DFT results

Q: What does HSE06 + SOC give for HgZnTe2 (Cm)?
A: The S_undoped(600 K) is -441 uV/K and the S_undoped(900 K) is -291 uV/K.

Q: What does PBEsol give for CaSn2 (P-3m1) (+4.5% axial strain in the [11-20] direction)?
A: The lowest ω_opt(Γ) (< 0 if imaginary) is 133.7 1/cm.

Task: estimate the r2SCAN result for Ba2GaZn3 (Fmmm).
Answer: absorptive part of the interband relative permittivity at 3 eV 7.0 and absorptive part of the interband relative permittivity at 5 eV 5.3

Task: estimate the HSE06 result for As(In) in zinc-blende InP.
Answer: transition level ε(+2/+1) measured from the VBM 0.63 eV, transition level ε(+2/+1) measured down from the CBM 0.73 eV, transition level ε(+1/0) measured from the VBM 0.91 eV and transition level ε(+1/0) measured down from the CBM 0.44 eV

Q: What does r2SCAN+rVV10 give for Na2CuAuBr6 (P1)?
A: The energy above the hull (EAH) is 51 meV atom⁻¹, the atomisation energy per atom is 2.76 eV atom⁻¹, the D_calc is 4.77 g/cm³ and the formation energy per atom including spin-orbit coupling is -0.850 eV atom⁻¹.

When PtS (P42/mmc) is measured, the optical gap is 0.8 eV (298 K).
Q: What does CAM-B3LYP give for PtS (P4_2/m)?
A: The calculated min. direct gap is 4.281 eV.

Q: What does r2SCAN+rVV10 give for Mg2PdAgGeSb (R3m)?
A: The optical transmission window width above the lowest-energy plasmon is 0.00 eV, the bandwidth of hyperbolic dispersion is 0.00 eV, the CIELAB chroma is 44, the CIE L* is 56, the a* is 42 and the b* component in CIE L*a*b* color space is -12.

Task: estimate the r2SCAN result for Br2INbO (C2) (remark: doubtful: it includes the strain energy of another functional's geometry).
Answer: E_f -1.5 eV atom⁻¹

Task: estimate the r2SCAN result for I6O18Rb2Sn (R-3).
Answer: electron polaron coupling constant α 3.77, e⁻ polaron binding energy 149 meV, polaronic electron mass 2.4 m0, αh 10.5 and ⟨ħω_LO⟩ 38 meV

Task: estimate the r2SCAN with HSE06 band edges result for Co(Cu) in Cu2Te3Ti (C2/m) (on the 4i (0.05, 0, 0.15) site).
Answer: number of unpaired electrons (q = 0) 2

Q: What does r2SCAN give for Ca2Sc8Pt9 (R-3m)?
A: The D_calc is 10.02 g/cm³, the decomposition energy ΔEd (compound minus competing phases) is 13 meV atom⁻¹, the atomisation energy per atom is 5.83 eV atom⁻¹ and the electronic DOS g(EF) is 0.49 per eV per atom.

Q: What does r2SCAN+rVV10 with HSE06 band edges give for 1L h-BN supported on NiSi2(111)?
A: The electron Schottky barrier is 3.145 eV and the hole Schottky barrier is 2.476 eV.

Task: estimate the r2SCAN + SOC result for holes in Ba2Cu2ZrS5 (C2/m) (remark: The undoped crystal's own electrons and holes change the coefficient by 10 μV/K or more up to 10¹⁹ per cm³ at 600 K and up to 10²⁰ at 900 K, and the second set's often at heavier doping and lower temperature too. Those values, of which some even have their sign reversed, hang on the gap, and on giving electrons and holes the same relaxation time. r2SCAN usually makes a gap too narrow. HSE06 gives these bands a gap of 0.95 eV).
Answer: thermoelectric power at 300 K and a carrier density of 1e+18 cm⁻³ 469 uV/K, thermoelectric power at 300 K and a carrier density of 1e+19 cm⁻³ 279 uV/K, thermoelectric power at 300 K and a carrier density of 1e+20 cm⁻³ 123 uV/K and thermoelectric power at 300 K and a carrier density of 1e+21 cm⁻³ 64 uV/K

Task: estimate the r2SCAN result for Bi3Sc10Sn3 (P-62m).
Answer: slope of ln(magnetic moment) vs. ln(volume) 3.01 and bulk modulus (K) 72.0 GPa

Q: What does r2SCAN+U give for MnSO4 (F-43m)?
A: The E(VB) − E(VB−1) in the spin channel of the valence-band maximum is 0.00 eV.

Q: What does r2SCAN give for Rh5Sb5Ta4 (I-4) (evaluated at temperature T = 300 K)?
A: The a-axis phonon thermal conductivity κph is 12 W/m-K, the LTC along the b-axis is 12 W/m-K and the κL along c is 12 W/m-K.

Q: What does r2SCAN give for Fe5Co2 (R-3m)?
A: The perceptual lightness L* is 77, the colour parameter a* is 1, the color parameter b* is 1 and the chroma C* is 1.

Q: What does HISS give for Be4CsP3 (P4/mmm)?
A: The calculated min. direct gap is 1.810 eV.

Task: estimate the r2SCAN+rVV10 with HSE06 band edges result for Sn on In's site in AgCuInGaTe4 (I-4).
Answer: number of unpaired electrons (q = +1) 0.00, number of unpaired electrons (q = 0) 1 and number of unpaired electrons (q = -1) 0.00

Task: estimate the r2SCAN result for As4Ca3Pd2Zn2 (P-3m1).
Answer: unscreened free-carrier plasma energy ħω_p 3.57 eV, unscreened plasma energy (minimum over polarisation directions) 0.63 eV, lowest plasmon energy 1.52 eV, width Δ(ħω) of the transparency band above the plasmon 0.00 eV, solar energy absorption of an opaque layer 60 % and visible light transmittance of a 10 nm film 43 %

Task: estimate the HSE06 result for Be4C2NSc (R3m).
Answer: calculated min. direct gap 2.17 eV

Q: What does r2SCAN give for Mg11NiY (C2/m)?
A: The Y 4d projected DOS at the Fermi level (states/eV per Y atom) is 1.88 and the Ni 3d projected DOS at the Fermi level (states/eV per Ni atom) is 0.67.

Task: estimate the r2SCAN+rVV10 result for KPrS2(10-14)/LaYO3(001).
Answer: interfacial work of separation 0.81 J m-2, shortest distance across the interface 2.27 angstrom and dipole potential step across the interface -0.37 eV

Q: What does PBEsol+DMFT at 600 K with U = 5.7 eV and J = 0.53 eV give for CrN2Zr (Pnma) (u: 5.7, j: 0.53, double counting: following, bands: pbesol, kelvin: 600)?
A: The spectral weight on magnetic ions normalised to the total at the poorer edge of the DMFT energy gap, assigned 0 if there is no gap or a broad band sets it is 0.00 %.

Q: What does r2SCAN give for the Be8BiCd8Ge16P31(0 1 0) surface (P1) (remark: may be polar)?
A: The surface energy γ is 0.8 J m-2.

Task: estimate the PET-MAD-S 1.6 (machine-learned potential) result for AlGe2La (P-3m1).
Answer: volume per atom 23 A^3/atom

Q: What does r2SCAN give for C(O)-Hf(Si) in quartz (O2Si) (P3_221) (remark: C_O–Hf_Si(+1) may not be converged; the host may rearrange around C_O–Hf_Si(+1))?
A: The Eb for (C(O)-Hf(Si))^+1 from C(O)^+1 + Hf(Si)^0 (> 0 is attractive) is 0.93 eV.

Q: What does r2SCAN give for the Al3HfNiRh2Zr2(0 1 1) surface (Amm2) (Al termination above ZrNiAl, Al, Rh and Hf and, on the other side, Rh termination above Zr)?
A: The mean surface energy γ is 2.07 J m-2 and the mean tensile surface stress averaged over in-plane directions is 0.7 N/m.

Task: estimate the r2SCAN + SOC result for holes in the valence band of Ag2BaGeSSe3 (P1) (remark: The undoped crystal's own electrons and holes change the coefficient by 10 μV/K or more up to 10¹⁹ per cm³ at 900 K, and the second set's often at heavier doping and lower temperature too. Those values hang on the gap, and on giving electrons and holes the same relaxation time. r2SCAN usually makes a gap too narrow. HSE06 gives these bands a gap of 1.13 eV).
Answer: thermoelectric power at 300 K and a carrier density of 1e+18 cm⁻³ 381 uV/K, thermoelectric power at 300 K and a carrier density of 1e+19 cm⁻³ 193 uV/K and thermoelectric power at 300 K and a carrier density of 1e+20 cm⁻³ 60 uV/K

Q: What does r2SCAN give for FeV10 (C2/m)?
A: The mean atoms-in-molecules (AIM) basin volume for V is 12.7 Å^3 and the mean atoms-in-molecules (AIM) basin volume for Fe is 16.1 Å^3.

Q: What does r2SCAN give for O8PdSrV2 (P-3m1)?
A: The calculated min. direct gap is 2.03 eV.

Q: What does r2SCAN+U give for NpO12Sc6 (R-3)?
A: The spontaneous magnetization is 0.052 T.